Calculations on BaLa2CuS5 [I4/mcm] with HSE06 yield a calculated E<sub>g</sub> of 0.00 eV.
With r²SCAN, we obtain for Mg4 Sn2 Sr1 [P4<sub>2</sub>/mnm, No. 136] an ε<sub>1</sub> at 633 nm of 4.8 and an imaginary dielectric function ε<sub>2</sub>(633 nm) of 25.